Computed values

| formula | symmetry | system | functional | result | expt. |
|---|---|---|---|---|---|
| strontium mercury fluoride (SrHg₂F₈) | I422 | - | DFT-HSE06 | calculated least direct gap 2.37 eV; calculated band gap with spin-orbit coupling 2.28 eV | - |
| Tl4Ta2S11 | P-1 | on the r2SCAN+rVV10 structure | HSE06 with spin-orbit coupling | calculated least direct gap 2.14 eV | - |
| Ba(SH)₂ | P3̄m1 | - | r2SCAN+rVV10 | calculated least direct gap 3.86 eV | - |
| cesium potassium gallium hydride (Cs₂KGaH₆) | Fm3̄m | - | DFT-HSE06 | calculated least direct gap 3.30 eV; calculated band gap with spin-orbit coupling 2.84 eV | - |
| zinc aluminum selenide (ZnAl₂Se₄) | I4̄ | - | DFT-HSE06 | calculated least direct gap 3.27 eV; density 4.24 g/cm³; energy above competing phases -17 meV/atom | band gap 3.5 eV (single crystal, 298 K), density 4.37 g/cm³ (chalcopyrite type) |
| potassium manganese chloride (K₂Mn₃Cl₈) | C2/m | - | DFT-HSE06 | calculated least direct gap 5.12 eV | - |
| magnesium zinc selenide (MgZn₂Se₃) | Cc | - | GW (G0W0 from r2SCAN) | calculated least direct gap 3.26 eV; quasiparticle weight at valence top 0.78; quasiparticle weight at conduction bottom 0.81; calculated band gap with spin-orbit coupling 3.14 eV; calculated least direct gap with spin-orbit coupling 3.14 eV | - |
| BaAg2SiTe4 | I222 | - | DFT-HSE06 | calculated least direct gap 0.18 eV; calculated band gap with spin-orbit coupling 0.27 eV | - |
| (NH₄)₃Zr₂(SO₄)F₉·2H₂O | C2/m | - | DFT-HSE06 | calculated least direct gap 6.34 eV; calculated band gap with spin-orbit coupling 6.33 eV | - |
| Ge₂WF₈ | P1̄ | - | DFT-HSE06 | calculated least direct gap 2.32 eV | - |
| magnesium rhenium oxide (MgReO₃) | R3c | - | DFT-HSE06 | calculated least direct gap 2.90 eV | - |
| potassium sodium silver fluoride (KNaAgF₆) | C2 | - | DFT-HSE06 | calculated least direct gap 2.22 eV | - |
| Sr₂OTe | Cmcm | - | DFT-HSE06 | calculated least direct gap 2.40 eV; calculated band gap with spin-orbit coupling 2.31 eV; calculated least direct gap with spin-orbit coupling 2.31 eV | - |
| barium calcium gold antimonide (BaCaAuSb) | F4̄3m | - | r2SCAN+rVV10 | calculated least direct gap 1.15 eV; calculated band gap with spin-orbit coupling 0.69 eV | - |
| cesium sodium tin oxide (CsNaSnO₃) | Cmcm | - | DFT-HSE06 | calculated least direct gap 3.54 eV; calculated band gap with spin-orbit coupling 3.48 eV; calculated least direct gap with spin-orbit coupling 3.48 eV | - |
| ordered CsYSe₀.₅S₁.₅ | P3m1 | - | DFT-HSE06 | calculated least direct gap 3.51 eV; calculated band gap with spin-orbit coupling 2.62 eV; calculated least direct gap with spin-orbit coupling 3.46 eV | - |